compound & space group & theory & remark & result \\
\hline
In1 Sc1 Si2 Te6 & R3, #146 & r²SCAN & or more & effective electron mass m$_n$* in the direction of largest mass 50 m_0 \\
Cl1 O1 Sc1 & Pmmn, #59 & r2SCAN+rVV10 & or more & effective electron mass m$_n$* in the direction of largest mass 50 m_0 \\
K1 O10 Sr2 Ta3 & Amm2, #38 & a calculation of effective masses (r2SCAN on HSE06's structure, without spin-orbit coupling) & or more & effective electron mass m$_n$* in the direction of largest mass 50 m_0; highest hole effective mass in any crystal direction 50 m_0 \\
I3 N1 Zn1 Zr1 & Pmmn, #59 & r2SCAN+rVV10 & or more & effective electron mass m$_n$* in the direction of largest mass 50 m_0; highest hole effective mass in any crystal direction 50 m_0 \\
FeOCl-type ZrNI & - & r2SCAN+rVV10 & or more & effective electron mass m$_n$* in the direction of largest mass 50 m_0 \\
Y2GeBr2 & R-3m & r2SCAN+D4 & or more & effective electron mass m$_n$* in the direction of largest mass 50 m_0 \\
Cu1 La4 Li1 O8 & Cmmm, #65 & a calculation of effective masses (r2SCAN on HSE06's structure, without spin-orbit coupling) & or more & effective electron mass m$_n$* in the direction of largest mass 50 m_0 \\